Computed values

MgRh2Ge2 in P-3m1, trigonal
functional: DFT-r2SCAN
net moment: 0.00 μB/formula unit

Li2MgMnO4 in C2/m, monoclinic
functional: r2SCAN+U
net moment: 0.00 μB/formula unit